Calculated properties

compound & space group & theory & CBM effective mass [m0] \\
\hline
monoclinic KTl$_{2}$PaS$_{4}$ & P2/m, No. 10 & r²SCAN+rVV10 & 2.90 \\
HgZn4Te5 & Imm2 & DFT (PBEsol) & 0.06 \\